{"compound": "CdO", "space_group": "P63mc", "method": "DFT-r2SCAN", "cell volume V [Å³]": 130.5, "number of atoms in the cell": 8}
{"compound": "MgMnRu2", "space_group": "R-3m, No. 166", "method": "HSEsol", "remark": "doubtful", "cell volume V (hexagonal axes) [Å³]": 166.9, "number of formula units Z": 3}
{"compound": "GdIr3", "space_group": "Pm-3m, No. 221", "method": "PET-OMat-S (machine-learned potential)", "cell volume V [Å³]": 67.61, "number of formula units Z": 1, "volume per atom [Å³]": 16.90}
{"compound": "Rb3CrBr6", "space_group": "R-3c, No. 167", "method": "r2SCAN+U+rVV10", "cell volume V (hexagonal axes, 60 atoms) [Å³]": 2099, "volume per atom [Å³]": 34.98}